Computed values

1. In4B2N4AsP (Cm): DFT (PBEsol) unit cell volume (24 atoms) 345.4 Å³
2. Li2GeO3 (Cmc21): r²SCAN+rVV10 cell volume V 250.3 Å³, number of formula units Z 4, volume per atom 10.43 Å³
3. Hf2ZrTiN4 (P-6m2): TM volume of the unit cell 89.28 Å³, number of atoms in the cell 8
4. BaAgO2 (Cmmm): DFT (r2SCAN) volume of the unit cell 282.8 Å³, number of formula units Z 4, volume per atom 17.67 Å³